{"formula": "Ac4Ag4O4SeS3", "sg": "I4mm, #107", "xc": "PBEsol", "unit cell volume (Z = 2) [Å³]": 623.2}
{"formula": "SrZrN2", "sg": "R-3m, #166", "xc": "PBEsol", "volume of the unit cell (hexagonal axes) [Å³]": 170.8, "number of atoms in the cell": 12, "volume per atom [Å³]": 14.24}
{"formula": "hexagonal Laves phase MoBe2", "xc": "r2SCAN", "unit cell volume [Å³]": 124.3, "number of formula units Z": 4}
{"formula": "MoO3", "sg": "P6/mmm, #191", "xc": "PET-MAD-S 1.6 (machine-learned potential)", "unit-cell volume (12 atoms) [Å³]": 178.7, "volume per atom [Å³]": 14.89}